First-principles data

Rb₂CeYS₄ [P2/m]
functional: r2SCAN+rVV10
magnetisation μ0M: 0.051 T

K₂IrCl₄F₂ [C2/m]
functional: r²SCAN
magnetisation μ0M: 0.056 T

RbSrPuCl₆ [P3̄1c]
functional: r2SCAN+U
magnetisation μ0M: 0.18 T

Ba₅GaAl₅ [P6̄m2]
functional: r²SCAN
magnetisation μ0M: 0.031 T
spin polarization at the Fermi level: -15 %